- AlPrSi2 (space group P-3m1): DFT (r2SCAN) mean Bader charge (Pr) 1.43 e, mean Bader charge (Al) 1.84 e, mean Bader charge (Si) -1.64 e
- Cu3MgSr2Ge4 (space group P-4m2): DFT (r2SCAN) mean Bader charge (Sr) 1.37 e, mean Bader charge (Mg) 1.54 e, mean Bader charge (Cu) -0.31 e, mean Bader charge (Ge) -0.84 e
- TiUK2O6 (space group Fm-3m): DFT (r2SCAN) mean Bader charge (K) 0.84 e, mean Bader charge (U) 2.97 e, mean Bader charge (Ti) 2.37 e, mean Bader charge (O) -1.17 e
- CaLaAu10 (space group Pmmm): DFT (r2SCAN) mean Bader charge (Ca) 1.52 e, mean Bader charge (La) 1.79 e, mean Bader charge (Au) -0.33 e